{"compound": "AlB2-type TiB2", "space_group": "P6/mmm", "system": "dilute Al solute", "method": "r²SCAN", "remark": "it replaces Ti", "ΔH_sol at saturation [eV]": 0.28, "volume difference relative to the pure host [Å³ per solute atom]": -0.7, "strongest solute–vacancy binding energy among neighboring sites [eV]": 0.10}
{"compound": "Ti7TaC8 (titanium tantalum carbide)", "space_group": "No. 225", "system": "dilute solid solution of silicon", "method": "r²SCAN", "remark": "it replaces C", "ΔH_sol at saturation [eV]": 3.02, "volume difference relative to the pure host [Å³ per solute atom]": 10.5}